DFT results

Y2HfN3 (space group P-3m1) was studied in r2SCAN, where its nearest neighbours (Hf–N) equals 2.28 Å and its nearest neighbours (Y–N) equals 2.39 Å.

Within r2SCAN+U, AsO5W (space group C2/c, no. 15) is found to have a distance to the next valence band of its spin of 2.00 eV.

Within optB86b-vdW, Ag2CoCuIn2 (space group P3m1, no. 156) (remark: doubtful: it includes the strain energy of another functional's geometry) is found to have an energy of formation of 0.16 eV/atom.

F9Ni2Rb3Zn (space group P-3m1, no. 164) was studied in r2SCAN+U, where its electrons per atom (filled shells, F 2p) equals 5.8 and its band centre from the valence band top (filled shells, F 2p) equals -2.11 eV.

Within r2SCAN+rVV10, Pb2Se3Sn (space group Immm, no. 71) is found to have an energy of formation of -0.59 eV/atom.

Within r2SCAN+rVV10, CaCl2·2H2O (space group Pbcn, no. 60) is found to have an electron mass (along c) of 0.43 m_e, an electron mass (along a) of 0.45 m_e and an electron mass (along b) of 0.53 m_e.

CuHfZr (space group Cmcm, no. 63) was studied in r2SCAN, where its interband ε2 (0.5 eV) equals 64, its interband ε2 (0.75 eV) equals 46, its interband ε2 (1 eV) equals 39, its interband ε2 (1.25 eV) equals 31, its interband ε2 (1.5 eV) equals 30 and its interband ε2 (2 eV) equals 20.

LiBa2Cu3O6 (space group Fmmm) was studied in r2SCAN, where its largest spin moment within a sphere equals 0.59 μB and its best other order less best altermagnet equals -17 meV per magnetic atom.

Nitrogen at the sulfur position in AgNbRb2S4 (space group Fddd, no. 70) was studied in DD-RSH-CAM (remark: further charges may be stable), where its transition level above valence band (0/-1) equals 1.51 eV and its transition level below conduction band (0/-1) equals 2.71 eV.

Within r2SCAN+rVV10, a V(110) coating on YF3(010) (remark: this method failed a lab check: a work of adhesion's change between two substrates) is found to have a work of separation of 0.700 J/m², a work of adhesion (at most twice the metal's surface energy) of 0.698 J/m² and a contact angle of 140 degrees.

Within r2SCAN+U, Ba2CuF14Mn2Zn (space group C2/c, no. 15) is found to have a mean electron mass of 17.00 m_e.

Within r2SCAN, AuLa3Rh8 (space group R-3m, no. 166) is found to have a shear modulus of 46.4 GPa, a Young's modulus of 126 GPa, a Poisson ratio of 0.36, a density of 10.8 g/cm³, a hydrostatic bulk modulus of 149 GPa and a universal anisotropy index of 0.78.

Within r2SCAN with HSE06 band edges, interstitial nickel in tetragonal O2Zr (remark: further charges may be stable) is found to have a unpaired electrons (charge +2) of 2, a unpaired electrons (charge +1) of 1 and a unpaired electrons (charge 0) of 0.00.

Pt3RhSb8 (space group R-3, no. 148) was studied in r2SCAN, where its electrons per atom (filled shells, Sb 5p) equals 3.2 and its band centre from the Fermi level (filled shells, Sb 5p) equals -3.10 eV.

Within HSE06, O6TcTe2 (space group P4bm, no. 100) is found to have a calculated band gap of 2.60 eV.

Cu2InS4Zn (space group I-42m, no. 121) was studied in r2SCAN, where its quadrupole coupling size (Zn) equals 2.58 MHz, its highest NQR line (Zn) equals 0.775 MHz, its field gradient Vzz (In) equals 0.03 ×10²¹ V/m², its field gradient Vzz (S) equals 4.30 ×10²¹ V/m², its field gradient's asymmetry (S) equals 0.35 and its quadrupole coupling size (S) equals 7.22 MHz.

Within r2SCAN+rVV10, C2H10Ce2F10N2 (space group C2/c, no. 15) is found to have an electron mass within layers of 46 m_e, an electron density of states mass of 39 m_e, an effective density of conduction states at 300 K of 6.1e+21 per cm³, a distance to the next conduction band of 0.00 eV, a hole mass of 15 m_e and a hole mass within layers of 16 m_e.

Within r2SCAN, Ir6Y5Zr (space group Immm, no. 71) is found to have an energy of formation of -0.87 eV/atom.

Within r2SCAN, Ba4Ga3Zn2 (space group C2/m, no. 12) is found to have a bulk modulus of 24 GPa.

BiIS (space group P21/m, no. 11) was studied in r2SCAN+rVV10 shifted to the HSE06 gap, where its calculated onset above band gap equals 0.38 eV, its onset of direct absorption at 10 per μm equals 2.89 eV, its direct absorption at 589 nm equals 0.00 per μm and its efficiency of an ideal solar cell 0.5 μm thick by direct absorption equals 10.4 %.

Within r2SCAN, As2CeLaO2Os2 (space group P4mm, no. 99) is found to have a volume of 17.7 Å³/atom.

Within r2SCAN+rVV10, sphalerite-type CdSe is found to have an energy above hull of 0.0 meV/atom, a cohesive energy of 2.74 eV/atom and a density of 5.60 g/cm³. Experiment gives it a density of 5.674 g/cm³ (sphalerite). Experiment gives CdSe (P63mc) a cohesive energy of 108.8 kcal/mol.

Within r2SCAN, AgBiO8W2 (space group C2/m, no. 12) is found to have a nearest neighbours (W–O) of 1.77 Å, a nearest neighbours (Ag–O) of 2.26 Å and a nearest neighbours (Bi–O) of 2.29 Å.

Within r2SCAN, In3IrY4 (space group P4/mmm, no. 123) is found to have an elastic constant (C11) of 94.8 GPa, an elastic constant (C12) of 60.0 GPa, an elastic constant (C13) of 61.4 GPa, an elastic constant (C33) of 87.2 GPa, an elastic constant (C44) of 48.8 GPa and an elastic constant (C66) of 42.8 GPa.